r²SCAN+rVV10 gives monoclinic Sr₂SiN₂Cl₂ [C2/m, monoclinic] a unit cell volume of 313.3 Å³, a number of atoms in the cell of 14 and a volume per atom of 22.38 Å³.
PBE+D3 predicts that C14 ScFe₂ [P6₃/mmc, hexagonal] has a cell volume V (Z = 4) of 161.9 Å³.
DFT-r2SCAN gives monoclinic Mn₂O(PO₄) [C2/c, monoclinic] a cell volume (Z = 4) of 366.1 Å³ and a volume per atom of 11.44 Å³.
DFT-PBEsol gives monoclinic Ru₃Co₄Ni [Pm, monoclinic] a unit cell volume of 91.99 Å³ and a number of formula units Z of 1.
DFT-r2SCAN gives WGeSi2O8 [P3] a unit cell volume (12 atoms) of 214.9 Å³.
DFT-r2SCAN predicts that tetragonal Y₂AgAl₈ [P4/mmm, tetragonal] has a unit cell volume (11 atoms) of 209.2 Å³.
vdW-DF-cx gives CsCl-type IrAl a conventional cell volume of 26.88 Å³, a number of atoms in the cell of 2 and a volume per atom of 13.44 Å³.
vdW-DF-cx gives rhombohedral Sn₂BiSbS₅ [R3m, rhombohedral] a unit cell volume (hexagonal axes) of 670.2 Å³ and a number of formula units Z of 3.
DFT-r2SCAN gives monoclinic Mg₄Hg₂Se₂TeS₃ [C2, monoclinic] a volume of the unit cell of 637.1 Å³ and a number of atoms in the cell of 24.
DFT-HSE06 gives triclinic Cs₁₆Lu₅Al₁₁O₃₂ [P1, triclinic] a conventional cell volume (Z = 1) of 1216 Å³.
DFT-r2SCAN gives KBCl4 [I-42m] a unit cell volume of 658.8 Å³ and a number of atoms in the cell of 24.
MS-B86bl predicts that RbOsF6 [R-3m] has a unit-cell volume (hexagonal axes, Z = 3) of 473.5 Å³ and a volume per atom of 19.73 Å³.
DFT-r2SCAN gives triclinic SiAt₄O₁₂ [P1̄, triclinic] a unit cell volume of 239.9 Å³ and a number of atoms in the cell of 17.
HISS gives monoclinic Ga₂Al₄N₃As₃ [Cm, monoclinic] a cell volume V (Z = 2) of 379.0 Å³.
DFT-HSE06 gives Cr3Si-type V₃Ge a unit cell volume of 107.0 Å³, a number of formula units Z of 2 and a volume per atom of 13.38 Å³.
PBE+U gives monoclinic TlVF₄ [C2/c, monoclinic] a unit cell volume (Z = 4) of 395.5 Å³ and a volume per atom of 16.48 Å³.